LuTiSi (P4/nmm)
functional: r2SCAN
elastic shear modulus: 63.6 GPa
Young's modulus of elasticity: 158 GPa
lateral contraction ratio ν: 0.24
density: 7.14 g/cm^3
K: 102 GPa
universal anisotropy: 0.92

CaRhBi (Pnma)
functional: r²SCAN+rVV10
elastic shear modulus: 28 GPa
Young's modulus of elasticity: 75 GPa

Fe₂Rh₃Ir₃ (Pmmm)
functional: r2SCAN
elastic shear modulus: 146 GPa
Young's modulus of elasticity: 372 GPa
lateral contraction ratio ν: 0.27
density: 15.2 g/cm^3
K: 275 GPa
universal anisotropy: 0.55

YMgAl₄ (Immm)
functional: r2SCAN
elastic shear modulus: 55.1 GPa
Young's modulus of elasticity: 130 GPa
lateral contraction ratio ν: 0.18
density: 3.08 g/cm^3
K: 65.9 GPa
universal anisotropy: 0.31
measured: YMgAl4 (MgZn2 type, P63/mmc): density = 3.48 g/cm³ (X-ray density, X-ray diffraction)

La₄InSb₂ (I4̄2d)
functional: r²SCAN+rVV10
elastic shear modulus: 27.5 GPa
Young's modulus of elasticity: 70.3 GPa
lateral contraction ratio ν: 0.28
density: 6.59 g/cm^3
K: 52.7 GPa
universal anisotropy: 0.29

MnAu₅Al (P4/mmm)
functional: r2SCAN
elastic shear modulus: 28.8 GPa
Young's modulus of elasticity: 80.4 GPa
lateral contraction ratio ν: 0.40
density: 14.3 g/cm^3
K: 129 GPa
universal anisotropy: 0.92

Hf₃WN₄ (Pm3̄m), spin polarization neglected
functional: r2SCAN
elastic shear modulus: 138 GPa
Young's modulus of elasticity: 359 GPa

Y₈Si₃Te₄S (R3̄m)
functional: r²SCAN+rVV10
elastic shear modulus: 46.0 GPa
Young's modulus of elasticity: 113 GPa
lateral contraction ratio ν: 0.23
density: 5.22 g/cm^3
K: 70.1 GPa
universal anisotropy: 0.75

La₃(TeO₆)(BO₃) (P6₃)
functional: r2SCAN
elastic shear modulus: 48.1 GPa
Young's modulus of elasticity: 126 GPa
lateral contraction ratio ν: 0.31
density: 5.91 g/cm^3
K: 112 GPa
universal anisotropy: 0.06

Mg₃PtAg (Cmcm)
functional: r2SCAN
elastic shear modulus: 28.2 GPa
Young's modulus of elasticity: 74.5 GPa
lateral contraction ratio ν: 0.32
density: 7.11 g/cm^3
K: 61.6 GPa
universal anisotropy: 8.2

CoRh (P6̄m2)
functional: r2SCAN
elastic shear modulus: 113 GPa
Young's modulus of elasticity: 293 GPa
lateral contraction ratio ν: 0.30
density: 10.7 g/cm^3
K: 243 GPa
universal anisotropy: 0.09

PbFe₃(P₂O₇)₂ (P2₁/c)
functional: r²SCAN+U
elastic shear modulus: 46.8 GPa
Young's modulus of elasticity: 121 GPa
lateral contraction ratio ν: 0.29
density: 4.56 g/cm^3
K: 95.4 GPa
universal anisotropy: 0.14

Mn₆Ni₁₆P₇ (Fm3̄m)
functional: r2SCAN
elastic shear modulus: 101 GPa
Young's modulus of elasticity: 258 GPa

BaTi11O20 (P-1)
functional: r²SCAN+U
elastic shear modulus: 80.4 GPa
Young's modulus of elasticity: 206 GPa
lateral contraction ratio ν: 0.28
density: 4.53 g/cm^3
K: 156 GPa
universal anisotropy: 0.18

YScSe₃ (C2)
functional: r²SCAN+rVV10
elastic shear modulus: 34.1 GPa
Young's modulus of elasticity: 83.5 GPa
lateral contraction ratio ν: 0.23
density: 4.76 g/cm^3
K: 50.7 GPa
universal anisotropy: 0.12

tetragonal Ba₂YCu₃O₆
functional: r2SCAN
elastic shear modulus: 47.6 GPa
Young's modulus of elasticity: 124 GPa
lateral contraction ratio ν: 0.30
density: 6.13 g/cm^3
K: 96.6 GPa
universal anisotropy: 1.6
measured: density = 6.19 g/cm³ (tetragonal oxygen-defect perovskite, single crystal, X-ray density from cell, single-crystal X-ray diffraction), bulk modulus = 125 GPa (tetragonal, high-pressure X-ray diffraction)